1. Ag3AsS4 (I-42m), (100) surface, 8.4 Å film: DFT (PBEsol) surface ionization energy 5.72 eV
2. triclinic SnSO₄ (#2), (001) surface plane, top layer O, then Sn, from the bulk band edges: r2SCAN+rVV10 surface ionization energy 5.81 eV
3. orthorhombic NH₄CoPO₄·H₂O (#31), (110) surface plane, top layer H, then a half layer of H, O and O, from the bulk band edges: HSE06 hybrid DFT surface ionization energy 5.86 eV
4. orthorhombic KAuSe (#63), (010) surface plane, t_film = 4.1 Å: optPBE-vdW surface ionization energy 3.88 eV
5. tetragonal AgHg₂InTe₄ (#121), (001) surface plane: r2SCAN+rVV10 surface ionization energy 5.27 eV
6. Al2SbAs (I-42d), (110) surface: r2SCAN meta-GGA surface ionization energy 5.33 eV
7. monoclinic ZnSiO₃ pyroxene, (010) surface plane, top layer Zn (out of ZnO₂), then 2 O (out of ZnO₂) and Zn, from the bulk band edges: r2SCAN meta-GGA surface ionization energy 7.49 eV
8. rhombohedral MgCN₂ (#166), (10-10) surface plane, t_film = 4.7 Å: r2SCAN meta-GGA surface ionization energy 3.87 eV